Simulation summary

Calculations on Li2Mg2W2O9 (P3c1) (elements: metals) with r²SCAN yield an energy cost of the most favourable interchange of two atoms of different species of -0.20 eV.
Calculations on half-Heusler TiNiSn (elements: metals) with r²SCAN (remark: another defect is cheaper) yield an energy cost of the most favourable interchange of two atoms of different species of 3.91 eV.
With r2SCAN+rVV10, we obtain for Cs₃ZnVSe₅ (C2/m, monoclinic) (elements: metals) an energy cost of the most favourable interchange of two atoms of different species of 0.78 eV.